According to r²SCAN+rVV10, IrOF$_2$ in Pca2$_1$, orthorhombic (remark: elastically unstable) has an elastic constant (C44) of -4.9 GPa, an elastic constant (C55) of 107 GPa and an elastic constant (C66) of 10.5 GPa.
At the DFT (r2SCAN) level, a dilute Si impurity in CoFe$_2$Se$_4$ in C2/m, monoclinic (remark: it replaces Fe) shows a heat of solution at saturation of 0.81 eV and a change of volume of 7.1 Å³ per solute atom.
According to r²SCAN with HSE06 band edges, a silicon substitutional on gallium (SiGa) in chalcopyrite copper gallium disulfide (growth conditions giving the lowest defect formation energy) (remark: further charges may be stable) has a formation energy with Fermi level at valence band top (charge +1) of -0.45 eV and a formation energy with Fermi level at valence band top (charge -1) of 3.78 eV.
According to GFN1-xTB (tight binding), WSe$_2$ (tungsten diselenide) in P-6m2, hexagonal (under biaxial strain of -1.5% in the (0001) plane) (remark: doubtful: it relaxed to a cell whose proportions differ from the given one's by over 8%) has a mean electron mass of 0.53 m_e.
According to r²SCAN+rVV10, BaPtSb in P-6m2, hexagonal has a volume of 29.4 Å³/atom.
According to r²SCAN+rVV10, Sn$_4$SbAsSe$_2$ in P2/m, monoclinic has a mean Bader charge (Sn) of 0.74 e, a mean Bader charge (Sb) of -0.49 e, a mean Bader charge (As) of -0.83 e and a mean Bader charge (Se) of -0.82 e.
According to DFT (r2SCAN), Li$_2$CeSc$_2$Se$_6$ in C2/m, monoclinic has a field gradient Vzz (Li) of 0.014 ×10²¹ V/m², a field gradient's asymmetry (Li) of 0.12, a quadrupole coupling size (Li) of 0.014 MHz, a highest NQR line (Li) of 0.007 MHz, a field gradient Vzz (Ce) of 5.25 ×10²¹ V/m² and a field gradient's asymmetry (Ce) of 0.47.
According to r²SCAN+rVV10 shifted to the HSE06 gap, C12H14ClN5O4 in P-1 has a refractive index at 589 nm (at 44° from c) of 1.55, a refractive index at 589 nm (at 34° from b) of 1.83 and a refractive index at 589 nm (at 38° from a) of 1.94.
According to DFT (r2SCAN), the (01-12) surface of ZnHfO3 in R3c has a surface energy of 1.47 J/m2.
At the DFT (r2SCAN) level, ZrMn6Ga2Sn4 in P6/mmm shows a shear modulus of 59 GPa and a Young's modulus of 144 GPa.
At the r²SCAN+rVV10 level, Sr$_3$Te$_2$S in P-3m1, trigonal shows a highest phonon frequency of 241 cm-1, a highest longitudinal phonon frequency at gamma of 241 cm-1, a mean phonon frequency of 117 cm-1, a Debye temperature of the mean phonon frequency of 224 K, a widest phonon gap of 0 cm-1 and a zero point energy of 21.7 meV/atom.
At the DFT (r2SCAN) level, Pu$_3$PbH in Pm-3m, cubic shows an interband ε2 (3 eV) of 13 and an interband ε2 (5 eV) of 7.5.
At the DFT (r2SCAN) level, Ga2GeO5 in Pnnm shows a volume of 12.3 Å³/atom.
At the r²SCAN shifted to the HSE06 gap level, SrBi$_2$O$_6$ in P-31m, trigonal shows a refractive index at long wavelengths of 2.01, an electronic permittivity of 4.04, a refractive index at 589 nm of 2.10, a birefringence at long wavelengths of 0.083, a birefringence at 589 nm of 0.087 and a Abbe number of 14.
At the r²SCAN+rVV10 shifted to the HSE06 gap level, RbBa$_4$P$_3$O in I4/mcm, tetragonal shows a refractive index at long wavelengths of 2.53, an electronic permittivity of 6.40, a refractive index at 589 nm of 2.90, a birefringence at long wavelengths of 0.032, a birefringence at 589 nm of 0.112 and an onset of direct absorption at 1 per μm of 2.07 eV.
According to DFT (r2SCAN), SrMoO3 in Imma (+0.8% biaxial strain in the (001) plane) has a density of states within about 0.4 eV of the Fermi level of 0.381 states/eV per atom, an energy relative to the unstrained cell of 1.487 meV/atom and a mean in-plane stress, positive in tension of 2.420 GPa.
At the DFT (r2SCAN) level, BaNiNpS3 in Cmcm shows a sizes of spin moments (with spin-orbit coupling, Ni) of 0.37 μB, a sizes of spin moments (with spin-orbit coupling, Np) of 2.99 μB and a net spin moment (with spin-orbit coupling) of 2.87 μB per formula unit.
According to HSE06+SOC, n-type carriers in PtIn$_6$Ga$_2$O$_8$ in Fm-3m, cubic has a Seebeck coefficient at 300 K (doping 1e+18 per cm³) of -262 μV/K, a Seebeck coefficient at 300 K (doping 1e+19 per cm³) of -100 μV/K and a Seebeck coefficient at 300 K (doping 1e+20 per cm³) of -27 μV/K.
According to DFT (r2SCAN), HgMg$_4$Se$_4$Te in Imm2, orthorhombic has a calculated band gap of 1.71 eV.
At the r²SCAN+U level, Ac$_2$NiO$_4$ in I4/mmm, tetragonal shows a net moment of 0.00 μB/atom.
According to r²SCAN with HSE06 band edges, an interstitial hydrogen atom (H$_{\mathrm{i}}$) in LaPdSbO$_6$ in P312, trigonal (μ$_i$ fixed by the host's decomposition phases) has a formation energy with Fermi level in mid gap of 0.36 eV.
At the r²SCAN+rVV10 level, C$_9$H$_{11}$NO$_3$S in P-1, triclinic shows a calculated least direct gap of 2.19 eV.
According to r²SCAN+rVV10, CsAg$_2$I$_3$ in Pnma, orthorhombic has a mean phonon frequency (Cs) of 47 cm-1, a mean phonon frequency (Ag) of 71 cm-1 and a mean phonon frequency (I) of 72 cm-1.
At the r²SCAN+rVV10 with HSE06 band edges level, an interstitial hydrogen atom (H$_{\mathrm{i}}$) in MgCd$_2$Te$_3$ in Cc, monoclinic shows a transition level above valence band (+1/-1) of 1.09 eV and a transition level below conduction band (+1/-1) of 1.06 eV.
At the DFT (r2SCAN) level, SrAg$_2$GaSn in I4mm, tetragonal shows a reflectance (450 nm) of 49 %, a reflectance (550 nm) of 52 %, a reflectance (633 nm) of 56 % and a reflectance (650 nm) of 55 %.
According to DFT (r2SCAN), Sc$_5$Pt$_3$ in P4/ncc, tetragonal has a states at the Fermi level per eV per atom of its element (Sc 3d) of 0.95 and a states at the Fermi level per eV per atom of its element (Pt 5d) of 0.12.
At the DFT (r2SCAN) level, Sc$_8$P$_3$OS$_4$ in R-3m, rhombohedral shows a field gradient Vzz (P) of 0.37 ×10²¹ V/m², a field gradient's asymmetry (P) of 0.72, a field gradient Vzz (O) of 0.75 ×10²¹ V/m², a field gradient's asymmetry (O) of 0.00, a quadrupole coupling size (O) of 0.463 MHz and a highest NQR line (O) of 0.139 MHz.
According to r²SCAN+U, CoSb$_2$O$_6$ (cobalt antimonate) in P4$_2$/mnm, tetragonal has an electron mass (in the ab plane) of 0.30 m_e and an electron mass (along c) of 0.26 m_e.
According to DFT (r2SCAN), BaAc$_2$H$_8$ in Immm, orthorhombic has a mean Bader basin volume (Ba) of 25.6 Å³, a mean Bader basin volume (Ac) of 24.0 Å³ and a mean Bader basin volume (H) of 10.5 Å³.
According to DFT (r2SCAN), YGa$_2$ in P6/mmm, hexagonal has a rms displacement along one axis at 0 K (Y) of 0.040 Å and a rms displacement along one axis at 0 K (Ga) of 0.045 Å.
At the SOGGA level, a (10-11)-oriented surface of Ba$_2$N (dibarium nitride) in R-3m, rhombohedral (13.4 Å thick film) shows a density of states within about 0.2 eV of the Fermi level of 0.626 states/eV per atom.
At the r²SCAN+rVV10 with HSE06 band edges level, the 2D heterostructure MoSTe/BiITe shows an electron barrier from the lower sheet into the upper of 1.30 eV.